Computed values

[DFT-r2SCAN] BPd3 (P6322, #182): total magnetic moment = 0.00 μB per formula unit
[DFT-PBEsol] Co2InAg3Au4 (Amm2) (remark: not the ground state): total magnetic moment = 3.51 μB per formula unit
[DFT-PBE] NdPtGe (I41md) (remark: 4f moments left out): total magnetic moment = 0.00 μB per formula unit
[r2SCAN+rVV10] Al8CoFe4NiPd2 (P4/mmm, #123): total magnetic moment = 2.55 μB per formula unit
[DFT-r2SCAN] Ag4Ge3Te8Ti (R-3m, #166): total magnetic moment = 0.00 μB per formula unit
[r2SCAN0] Ti3SiC2 (P63/mmc): total magnetic moment = 0.44 μB per formula unit
[DFT-PBE] B2LuRh2 (Fddd, #70): total magnetic moment = 0.00 μB per formula unit
[DFT-r2SCAN] GaMn3Pt12 (Im-3m, #229): total magnetic moment = 13.99 μB per formula unit
[DFT-r2SCAN] As3Cu6Na (P-31m, #162): total magnetic moment = 0.00 μB per formula unit
[DFT-HSE06] BaF2 (P42/mnm, #136): total magnetic moment = 0.00 μB per formula unit
[DFT-r2SCAN] Al3BaFe (Pm-3m, #221): total magnetic moment = 0.00 μB per formula unit
[DFT-r2SCAN] Gd2InPt2 (P4/mbm, #127): total magnetic moment = 0.00 μB per formula unit